compound & symmetry & method & result \\
\hline
IrSe$_2$ & P4$_2$/mnm, tetragonal & DFT (r2SCAN) & mass density 9.309 g/cm^3; average nearest-neighbour interatomic distance 2.462 Å; length of lattice vector a 5.658 Å; unit cell dimension c 3.902 Å; mean distance d$_{avg}$ of the 3 nearest atoms from the Se site 2.477 Å \\
NdMnRhGe2 & I-4m2 & DFT (r2SCAN) & mass density 8.12 g/cm^3; total DOS at the Fermi energy 0.373 per eV per atom \\
BaHfF6 & R-3 & DFT (r2SCAN) & mass density 6.02 g/cm^3; decomposition energy (negative if stable) 20 meV/atom; cohesive energy per atom 5.87 eV per atom \\
Ce$_2$Ni$_2$Zn & Immm, orthorhombic & DFT (r2SCAN) & mass density 8.24 g/cm^3; decomposition energy (negative if stable) 71 meV/atom; cohesive energy per atom 4.06 eV per atom; total DOS at the Fermi energy 1.27 per eV per atom \\
Ba$_2$N & P$\bar{3}$1m, trigonal & DFT (r2SCAN) & mass density 5.25 g/cm^3; decomposition energy (negative if stable) 190 meV/atom; cohesive energy per atom 3.35 eV per atom; total DOS at the Fermi energy 0.06 per eV per atom \\
K$_6$VSbTe$_3$ & P6$_3$mc, hexagonal & DFT (r2SCAN) & mass density 2.97 g/cm^3; cohesive energy per atom 2.70 eV per atom \\
ordered Na$_{0.5}$Li$_{0.5}$CaCl$_3$ & R3, rhombohedral & DFT (r2SCAN) & mass density 2.16 g/cm^3; decomposition energy (negative if stable) 14 meV/atom; cohesive energy per atom 3.92 eV per atom \\
Nb3V3Sn2 & R32 & DFT (PBE) & mass density 8.10 g/cm^3; decomposition energy (negative if stable) 26 meV/atom; cohesive energy per atom 5.52 eV per atom; total DOS at the Fermi energy 1.67 per eV per atom \\